Computed values

1. Ba₂YV₃O₁₁ [P2₁/c]: HSE06 calculated band gap 5.07 eV
2. ScBO3 [Pnma]: HSE06 calculated band gap 5.99 eV
3. Pd₂Ir₂S₅ [Pna2₁]: r2SCAN+rVV10 calculated band gap 0.34 eV
4. BaSrPtBr [P2₁/m]: HSE06 calculated band gap 0.00 eV
5. B20 CrGe [P213], -0.75% uniaxial strain along [111]: HSE06 (remark: doubtful: the cell isn't fully relaxed) calculated band gap 0.00 eV
6. BaSr₂Au [Cmcm]: r2SCAN+rVV10 calculated band gap 0.00 eV
7. YAgS₂ [C2], on the lattice of ScAgS2: rVV10 calculated band gap 0.86 eV
8. Sr₅Al₅Si [P-6m2]: r²SCAN calculated band gap 0.00 eV
9. KNa₂Tl₃I₆ [C2/m]: r2SCAN+rVV10 calculated band gap 3.15 eV
10. PF3 [Cm]: HSE06 calculated band gap 7.33 eV
11. corundum-type thallic oxide: HSE06 calculated band gap 0.00 eV; vs measured: Tl2O3 (Ia-3): optical gap = 1.6 eV
12. Ir₃AgCu₂ [P3m1], +0.5% biaxial strain in the (10-10) plane: GGA-PBEsol calculated band gap 0.00 eV
13. iridarsenite (IrAs2) [P21/c], on the r2SCAN structure: mTASK calculated band gap 0.99 eV; vs measured: optical gap = 1.0 eV (arsenopyrite type, powder, 298 K, approximate value, diffuse reflectance)
14. BaCeCl₄ [C2/c]: r2SCAN+U calculated band gap 0.08 eV
15. Ir₄InB₄ [P4₂/n]: r²SCAN calculated band gap 0.00 eV
16. CaIr₂In₂ [I4/mmm], +3% uniaxial strain along [001]: WC calculated band gap 0.00 eV
17. Ag₂InS₃ [Fdd2]: HSE06 calculated band gap 0.00 eV
18. C₈H₁₀Br₂ [C2/c]: HSE06 calculated band gap 5.14 eV
19. SiI₂ (silicon diiodide) [R-3m]: DD-r2SCANH with spin-orbit coupling calculated band gap 2.30 eV
20. Pt₂MgGa₂ [Cm]: GGA-PBEsol calculated band gap 0.00 eV
21. Dy₃Y₂Se₇ [C2/m]: r²SCAN (remark: 4f levels left out) calculated band gap 0.00 eV
22. CrMnFeSb [F-43m]: r²SCAN calculated band gap 0.00 eV
23. 1T-TiSeS [P3m1]: HSE06 calculated band gap 0.18 eV
24. BeZn₃S₄ [R3m], +2.4% uniaxial strain along [1-100]: rev-vdW-DF2 calculated band gap 2.40 eV